Computed values

We ran r²SCAN+U on NaCaVF5 (C2/m) and found that its unit cell volume is 449.9 Å³ and its number of atoms in the cell is 32.